Calculated properties

| crystal | space group | functional | signed inversion gap at the G0W0 level (negative when bands are inverted) [eV] | energy margin of the class assignment at the G0W0 level [eV] |
|---|---|---|---|---|
| In4SbAs3 | P-43m, no. 215 | G0W0 from HSE06 with spin-orbit coupling | 0.07 | 0.07 |